Calculated properties

At the PBEsol+DMFT level, Ti3Cu4 in I4/mmm (-1% uniaxial strain along [001]) shows an electronic specific-heat coefficient γ of 15.400 mJ/(mol K²).
According to PBEsol+DMFT, corundum-type V$_2$O$_3$ has an electronic specific-heat coefficient γ of 80.00 mJ/(mol K²).
According to PBEsol+DMFT, NiAu5Ga2Bi2 in P3m1 has an electronic specific-heat coefficient γ of 10.83 mJ/(mol K²).
At the PBEsol+DMFT level, InNiSb in F-43m shows an electronic specific-heat coefficient γ of 3.012 mJ/(mol K²).
At the PBEsol+DMFT level, SnMn$_4$C$_2$As in P$\bar{6}$m2 (remark: not the ground state) shows an electronic specific-heat coefficient γ of 64.392 mJ/(mol K²).
According to PBEsol+DMFT, Ru3CoAgAl4 in Fmm2 (+1.2% biaxial strain in the (001) plane) has an electronic specific-heat coefficient γ of 45.675 mJ/(mol K²).
At the PBEsol+DMFT level, GaCoSr in P4/nmm shows an electronic specific-heat coefficient γ of 3.846 mJ/(mol K²).
According to PBEsol+DMFT, MoHf$_5$C$_6$ in C2/m has an electronic specific-heat coefficient γ of 10.92 mJ/(mol K²).